TiVC$_{2}$ [P$\bar{6}$m2] by PET-OMAD-S (machine-learned potential) → lowest zone-centre optic mode frequency (negative when imaginary) 292.3 cm^-1, direction-averaged CLTE at 300 K 5.028 ppm/°C, basal-plane linear expansion coefficient α$_{⊥}$ at 300 K 5.061 ppm/°C, c-axis coefficient of thermal expansion (CTE) at 300 K 4.960 ppm/°C, overall Grueneisen parameter (T = 300 K) 1.286, C$_{P}$(T = 300 K) 69.16 J/(mol K)
PaTe$_{2}$Br$_{2}$ [C2/m] by r²SCAN+rVV10 → hull distance 3 meV per atom, crystal binding energy relative to isolated atoms 4.16 eV/atom, density of states at the Fermi level 0.39 per eV per atom, bare electronic specific heat coefficient γ 4.55 mJ/(mol K²), calculated density 6.58 g/cm³, E$_{form}$ (SOC) -1.200 eV/atom
HfTi$_{2}$AlC [P4/mmm] by r2SCAN → hull distance 51 meV per atom, crystal binding energy relative to isolated atoms 6.01 eV/atom, density of states at the Fermi level 0.68 per eV per atom, bare electronic specific heat coefficient γ 8.00 mJ/(mol K²), calculated density 6.70 g/cm³, E$_{form}$ (SOC) -0.623 eV/atom
FeNiP [P4/nmm] by PBEsol+DMFT → Sommerfeld coefficient 25.380 mJ/(mol K²)